Q: What does r2SCAN give for Ta3WCr8 [P3m1]?
A: The states at the Fermi level per eV per atom of its element (Ta 5d) is 0.62, the states at the Fermi level per eV per atom of its element (W 5d) is 0.94 and the states at the Fermi level per eV per atom of its element (Cr 3d) is 0.96.

Q: What does r2SCAN give for Co6NiAs4 [P-6m2]?
A: The states at the Fermi level per eV per atom of its element (Co 3d) is 0.64, the states at the Fermi level per eV per atom of its element (Ni 3d) is 0.19, the states at the Fermi level per eV per atom of its element (As 4s) is 0.028 and the states at the Fermi level per eV per atom of its element (As 4p) is 0.13.

Task: estimate the r2SCAN result for HfTiMoAu [P4mm].
Answer: states at the Fermi level per eV per atom of its element (Hf 5d) 0.64, states at the Fermi level per eV per atom of its element (Ti 3d) 0.92, states at the Fermi level per eV per atom of its element (Mo 4d) 0.66 and states at the Fermi level per eV per atom of its element (Au 5d) 0.13

Q: What does r2SCAN give for CsPd2Hg [R-3m]?
A: The states at the Fermi level per eV per atom of its element (Pd 4d) is 0.21 and the states at the Fermi level per eV per atom of its element (Hg 5d) is 0.017.